Q: What does r²SCAN give for AgBiSF$_{2}$ [Cmcm, no. 63] (remark: elastically unstable)?
A: The single-crystal elastic constant C44 is 32.1 GPa, the single-crystal elastic constant C55 is 22.9 GPa and the single-crystal elastic constant C66 is -7.2 GPa.

Q: What does r²SCAN give for La$_{6}$PtAg$_{5}$ [Cmmm, no. 65]?
A: The single-crystal elastic constant C11 is 79.0 GPa, the single-crystal elastic constant C12 is 47.9 GPa, the single-crystal elastic constant C13 is 49.3 GPa, the single-crystal elastic constant C22 is 83.9 GPa, the single-crystal elastic constant C23 is 48.5 GPa and the single-crystal elastic constant C33 is 80.9 GPa.

Task: estimate the r²SCAN result for BiCu$_{2}$F$_{6}$ [C2/m, no. 12].
Answer: single-crystal elastic constant C11 66.1 GPa, single-crystal elastic constant C12 24.7 GPa, single-crystal elastic constant C13 56.7 GPa, single-crystal elastic constant C22 132 GPa, single-crystal elastic constant C23 49.7 GPa and single-crystal elastic constant C33 113 GPa

Q: What does r2SCAN+rVV10 give for NbSe$_{2}$Br$_{2}$ [C2/m, no. 12]?
A: The single-crystal elastic constant C44 is 6.8 GPa, the single-crystal elastic constant C55 is 6.4 GPa, the single-crystal elastic constant C66 is 40.4 GPa, the single-crystal elastic constant C15 is 0.2 GPa, the single-crystal elastic constant C25 is -1.2 GPa and the single-crystal elastic constant C35 is 1.5 GPa.

Task: estimate the r²SCAN result for Ba$_{2}$Mg$_{5}$Zn$_{4}$ [C2/m, no. 12].
Answer: single-crystal elastic constant C55 8.4 GPa and single-crystal elastic constant C66 17.8 GPa

Task: estimate the r²SCAN result for Ca2Ag2Au3 [C2/m].
Answer: single-crystal elastic constant C11 96.5 GPa, single-crystal elastic constant C12 58.7 GPa, single-crystal elastic constant C13 51.7 GPa, single-crystal elastic constant C22 105 GPa, single-crystal elastic constant C23 67.4 GPa and single-crystal elastic constant C33 107 GPa

Q: What does r2SCAN+rVV10 give for C$_{13}$H$_{18}$N$_{2}$O$_{7}$ [P1, no. 1]?
A: The single-crystal elastic constant C11 is 27.5 GPa, the single-crystal elastic constant C12 is 7.2 GPa, the single-crystal elastic constant C13 is 16.3 GPa, the single-crystal elastic constant C22 is 35.8 GPa, the single-crystal elastic constant C23 is 11.1 GPa and the single-crystal elastic constant C33 is 21.9 GPa.

Task: estimate the r²SCAN result for Hf3TiSi4 [Pm].
Answer: single-crystal elastic constant C11 329 GPa, single-crystal elastic constant C12 81.8 GPa, single-crystal elastic constant C13 85.1 GPa, single-crystal elastic constant C22 269 GPa, single-crystal elastic constant C23 119 GPa and single-crystal elastic constant C33 249 GPa

Task: estimate the r²SCAN result for CuFeSe$_{4}$ [P2/m, no. 10].
Answer: single-crystal elastic constant C44 32.9 GPa, single-crystal elastic constant C55 44.0 GPa, single-crystal elastic constant C66 25.5 GPa, single-crystal elastic constant C15 -1.0 GPa, single-crystal elastic constant C25 1.2 GPa and single-crystal elastic constant C35 7.7 GPa

Task: estimate the r2SCAN+rVV10 result for CdTe [Pnma].
Answer: single-crystal elastic constant C44 15.7 GPa, single-crystal elastic constant C55 9.2 GPa and single-crystal elastic constant C66 13.2 GPa

Task: estimate the r²SCAN result for Ag$_{4}$In$_{5}$Ga$_{2}$ [P-1, no. 2].
Answer: single-crystal elastic constant C44 12.8 GPa, single-crystal elastic constant C55 6.2 GPa, single-crystal elastic constant C66 12.6 GPa, single-crystal elastic constant C14 -3.7 GPa, single-crystal elastic constant C15 -1.4 GPa and single-crystal elastic constant C16 0.0 GPa

Task: estimate the r²SCAN result for RuIr$_{3}$O$_{8}$ [Immm, no. 71].
Answer: single-crystal elastic constant C11 640 GPa, single-crystal elastic constant C12 202 GPa, single-crystal elastic constant C13 203 GPa, single-crystal elastic constant C22 532 GPa, single-crystal elastic constant C23 80.8 GPa and single-crystal elastic constant C33 514 GPa

Task: estimate the r²SCAN result for CrNi$_{6}$Pd [P4/mmm, no. 123].
Answer: single-crystal elastic constant C11 263 GPa, single-crystal elastic constant C12 152 GPa, single-crystal elastic constant C13 145 GPa, single-crystal elastic constant C33 262 GPa, single-crystal elastic constant C44 123 GPa and single-crystal elastic constant C66 136 GPa

Task: estimate the r²SCAN result for cadmium sulfite [R-3].
Answer: single-crystal elastic constant C11 82.9 GPa, single-crystal elastic constant C12 45.7 GPa, single-crystal elastic constant C13 46.5 GPa, single-crystal elastic constant C33 80.1 GPa, single-crystal elastic constant C44 26.0 GPa and single-crystal elastic constant C14 -10.0 GPa

Q: What does r²SCAN give for BaMgPt$_{2}$Ga$_{2}$ [P-3m1, no. 164]?
A: The single-crystal elastic constant C11 is 150 GPa, the single-crystal elastic constant C12 is 71.2 GPa, the single-crystal elastic constant C13 is 45.2 GPa, the single-crystal elastic constant C33 is 106 GPa, the single-crystal elastic constant C44 is 21.7 GPa and the single-crystal elastic constant C14 is 4.9 GPa.

Q: What does r²SCAN give for Sc$_{5}$Pt$_{4}$Si$_{6}$ [Immm, no. 71]?
A: The single-crystal elastic constant C11 is 239 GPa, the single-crystal elastic constant C12 is 123 GPa, the single-crystal elastic constant C13 is 69.8 GPa, the single-crystal elastic constant C22 is 306 GPa, the single-crystal elastic constant C23 is 94.1 GPa and the single-crystal elastic constant C33 is 223 GPa.

Task: estimate the r2SCAN+rVV10 result for CsScSnCl$_{6}$ [P312, no. 149] (remark: elastically unstable).
Answer: single-crystal elastic constant C11 25.4 GPa, single-crystal elastic constant C12 24.7 GPa, single-crystal elastic constant C13 12.5 GPa, single-crystal elastic constant C33 12.8 GPa, single-crystal elastic constant C44 7.5 GPa and single-crystal elastic constant C15 3.4 GPa

Task: estimate the r2SCAN+rVV10 and r2SCAN result for GaS (gallium(II) sulfide) [R3m, no. 160].
Answer: single-crystal elastic constant C11 125 GPa, single-crystal elastic constant C12 32.8 GPa, single-crystal elastic constant C13 10.7 GPa, single-crystal elastic constant C33 34.5 GPa, single-crystal elastic constant C44 10.4 GPa and single-crystal elastic constant C14 2.8 GPa

Q: What does r2SCAN+rVV10 give for HfTa$_{2}$Se$_{4}$S$_{2}$ [Pm, no. 6]?
A: The single-crystal elastic constant C11 is 164 GPa, the single-crystal elastic constant C12 is 55.5 GPa, the single-crystal elastic constant C13 is 7.9 GPa, the single-crystal elastic constant C22 is 167 GPa, the single-crystal elastic constant C23 is 7.6 GPa and the single-crystal elastic constant C33 is 43.0 GPa.

Q: What does r²SCAN give for YNiAu [C2/m, no. 12]?
A: The single-crystal elastic constant C46 is 1.2 GPa.

Q: What does r2SCAN+rVV10 give for C$_{4}$H$_{6}$Ag$_{2}$Mo$_{4}$N$_{6}$O$_{13}$ [P-1, no. 2]?
A: The single-crystal elastic constant C45 is -5.9 GPa, the single-crystal elastic constant C46 is 8.0 GPa and the single-crystal elastic constant C56 is -11.3 GPa.

Q: What does r²SCAN give for Ca$_{3}$RuC$_{4}$ [C2/m, no. 12]?
A: The single-crystal elastic constant C11 is 165 GPa, the single-crystal elastic constant C12 is 13.0 GPa, the single-crystal elastic constant C13 is 85.7 GPa, the single-crystal elastic constant C22 is 128 GPa, the single-crystal elastic constant C23 is 38.8 GPa and the single-crystal elastic constant C33 is 129 GPa.

Task: estimate the r²SCAN result for Ba$_{3}$YPtRuO$_{9}$ [C2/m, no. 12].
Answer: single-crystal elastic constant C44 22.5 GPa, single-crystal elastic constant C55 23.7 GPa, single-crystal elastic constant C66 60.9 GPa, single-crystal elastic constant C15 2.4 GPa, single-crystal elastic constant C25 3.1 GPa and single-crystal elastic constant C35 0.8 GPa

Q: What does r²SCAN give for HfCrRuAl [F-43m, no. 216]?
A: The single-crystal elastic constant C11 is 284 GPa, the single-crystal elastic constant C12 is 111 GPa and the single-crystal elastic constant C44 is 122 GPa.